## Ba₅IrSb₂ [Pnma], antimony-121 Mössbauer spectra
r2SCAN+rVV10 results
δIS (Sb, rel. to InSb): 1.18 mm/s
nuclear quadrupole coupling constant of antimony: -2.32 mm/s
Vzz at the Sb nucleus: 5.29 ×10²¹ V/m²
electric field gradient asymmetry η at the antimony nucleus: 0.32

## I4₁/amd YSi₂(001) deposited on F-43m GaP(110)
r2SCAN+rVV10 with HSE06 band edges results
remark: this method failed a lab check: a barrier's change between two metals on one substrate
Ec − EF at the interface: 1.33 eV
EF − Ev at the interface: 0.88 eV

## CsDyS2 [R-3m], electrons
r2SCAN + spin-orbit coupling results
Seebeck coefficient (1e+18 cm⁻³ doping, 900 K): -657 μV/K
Seebeck coefficient (1e+19 cm⁻³ doping, 900 K): -459 μV/K
Seebeck coefficient (1e+20 cm⁻³ doping, 900 K): -265 μV/K
Seebeck coefficient (1e+21 cm⁻³ doping, 900 K): -101 μV/K

## BiTaO4 [Pnc2]
r2SCAN results
unit-cell edge length a: 5.431 Å
cell length b: 5.300 Å
c-axis length: 5.718 Å
density: 9.159 g/cm^3
mean NN distance: 1.962 Å
expt.: BiTaO4 (phase not stated): density = 9.149 g/cm³ (from XRD lattice parameters)